Calculated properties

* sodium bismuth sulfide (NaBiS<sub>2</sub>) in No. 166: r2SCAN n-type DOS effective mass 0.47 m0, effective density of states in the conduction band at 300 K 8.2e+18 cm^-3, splitting between the lowest and second-lowest conduction bands 1.28 eV, m<sub>h</sub> 1.2 m0, hole density-of-states effective mass 7.3 m0, effective valence band density of states (300 K) 4.9e+20 cm^-3
* Zn<sub>4</sub>(C<sub>2</sub>O<sub>4</sub>)(PO<sub>4</sub>)<sub>2</sub>·2H<sub>2</sub>O in No. 14: r2SCAN+rVV10 n-type DOS effective mass 14 m0, effective density of states in the conduction band at 300 K 1.3e+21 cm^-3, splitting between the lowest and second-lowest conduction bands 0.00 eV, m<sub>h</sub> 4.4 m0, hole density-of-states effective mass 5.0 m0, effective valence band density of states (300 K) 2.8e+20 cm^-3
* Fr3RbS2 in P-4m2: r2SCAN+rVV10 n-type DOS effective mass 0.30 m0, effective density of states in the conduction band at 300 K 4.2e+18 cm^-3, splitting between the lowest and second-lowest conduction bands 0.98 eV, m<sub>h</sub> 2.3 m0, hole density-of-states effective mass 2.2 m0, effective valence band density of states (300 K) 8.2e+19 cm^-3
* SnSiO<sub>3</sub> in No. 148: r2SCAN+rVV10 n-type DOS effective mass 3.5 m0, effective density of states in the conduction band at 300 K 1.6e+20 cm^-3, splitting between the lowest and second-lowest conduction bands 1.59 eV, m<sub>h</sub> 0.45 m0, hole density-of-states effective mass 0.44 m0, effective valence band density of states (300 K) 7.3e+18 cm^-3
* Na<sub>2</sub>CdSi<sub>2</sub>S<sub>6</sub> in No. 9: r2SCAN n-type DOS effective mass 0.51 m0, effective density of states in the conduction band at 300 K 9e+18 cm^-3, splitting between the lowest and second-lowest conduction bands 0.07 eV, m<sub>h</sub> 2.6 m0, hole density-of-states effective mass 2.7 m0, effective valence band density of states (300 K) 1.1e+20 cm^-3
* Tl<sub>2</sub>NiBr<sub>5</sub> in No. 107: r2SCAN+U+rVV10 n-type DOS effective mass 1.7 m0, effective density of states in the conduction band at 300 K 5.5e+19 cm^-3, separation between the lowest conduction band and the next one of the same spin 2.91 eV, separation between the spin-up and spin-down conduction band minima 1.47 eV, m<sub>h</sub> 0.43 m0, hole density-of-states effective mass 1.5 m0
* C22H28Br2N4O2PtS2 in P-1: r2SCAN+rVV10 n-type DOS effective mass 4.9 m0, effective density of states in the conduction band at 300 K 2.7e+20 cm^-3, splitting between the lowest and second-lowest conduction bands 0.13 eV, m<sub>h</sub> 7.7 m0, hole density-of-states effective mass 11 m0, effective valence band density of states (300 K) 9e+20 cm^-3
* Rb2TeSe2 in Imm2: r2SCAN+rVV10 n-type DOS effective mass 0.83 m0, effective density of states in the conduction band at 300 K 1.9e+19 cm^-3, splitting between the lowest and second-lowest conduction bands 1.10 eV, m<sub>h</sub> 1.4 m0, hole density-of-states effective mass 2.5 m0, effective valence band density of states (300 K) 1e+20 cm^-3